Rb2NiPdCl6 (rubidium nickel palladium chloride) (Fm-3m); r²SCAN+rVV10; atomic volume: 23.2 Å3/atom